Calculated properties

Zn5In2Sn5N12 (Cm), O on N's site
functional: derived from HSE06, and from a hydrogen-like model (on r²SCAN+rVV10's band mass), and from the study of a defect (r²SCAN+rVV10, against HSE06's band edges)
formation energy of the ionized donor at the CBM: -1.24 eV